DFT results

Within r²SCAN, NaAgF₄ (space group I4/mcm, no. 140) is found to have a reaction energy for F₂ evolution of 2.79 eV per molecule and a mass of F₂ liberated in step 1 per unit mass of starting material of 9.2 %.